Calculated properties

With r2SCAN, we obtain for Ba6O5F (C2/m) (at 300 K) a phonon frequency below which 50% of the heat is carried for a grain size of 100 nm of 54 cm-1 and a phonon frequency below which 90% of the heat is carried for a grain size of 100 nm of 123 cm-1.

Calculations on the Cu<sub>3</sub>Ca/amorphous SiO<sub>2</sub> interface with r²SCAN with HSE06 band edges (remark: a learned potential made the glass; doubtful) yield a barrier height Φ<sub>Bp</sub> of 6.028 eV.

Calculations on Zn3Pt6CoNi2 (C2/m) (on the lattice of Mg3Pt6CoNi2) with MACE-MPA-0 (machine-learned potential) yield a frequency of the lowest Γ-point optical mode (negative values denote imaginary frequencies) of 33.40 cm-1.

Calculations on p-type conduction in Cu<sub>2</sub>MgSiSe<sub>3</sub>S (Cm) with r²SCAN + SOC yield a largest ratio of power factor to scattering time at room temperature with a thermopower of at least 100 μV/K in magnitude of 16 ×10¹⁰ W/(m K² s).

Calculations on Ba<sub>2</sub>GeTe<sub>5</sub> (Cm) (at 300 K) with r²SCAN+rVV10 yield a median mean free path of heat-carrying phonons of 6.4 nm, a κ-weighted median phonon speed of 1.4 km/s and a median lifetime of the phonons responsible for heat conduction of 4.2 ps.

With r2SCAN, we obtain for Na<sub>2</sub>Cd(PO<sub>4</sub>)F (Pnma) an effective electron mass in the b direction of 0.44 m_0, an effective electron mass in the a direction of 0.49 m_0 and an electron effective mass along [001] of 0.54 m_0.

Calculations on Cs2ZrF6 (P-3m1) with r2SCAN yield an elastic modulus c<sub>11</sub> of 43.9 GPa, an elastic modulus c<sub>12</sub> of 19.6 GPa, an elastic modulus c<sub>13</sub> of 17.0 GPa, an elastic modulus c<sub>33</sub> of 32.6 GPa, an elastic modulus c<sub>44</sub> of 14.2 GPa and an elastic modulus c<sub>14</sub> of -2.7 GPa.

With LAK, we obtain for columbite-type stannic oxide (+1.2% uniaxial strain along [001]) a median of the optical transition energies of 10.10 eV.

With r2SCAN, we obtain for Ba3MgPt2O9 (P-3m1) an electronic DOS at the Fermi energy of 0.45 per eV per atom.

With HSE06, we obtain for potassium tetrachlorocobaltate(II) (P2<sub>1</sub>/m) a maximum absolute local magnetic moment on Co (atomic-sphere integration) of 2.58 μ_B.

With r2SCAN, we obtain for Sr<sub>4</sub>Zn<sub>6</sub>F<sub>19</sub> (I23) a size of the Zn NMR quadrupolar coupling C<sub>Q</sub> of 10.5 MHz and a highest Zn NQR frequency of 2.96 MHz.

Calculations on NaBaPO<sub>4</sub> (P3m1) with r2SCAN yield a calculated E<sub>gap</sub> of 5.50 eV.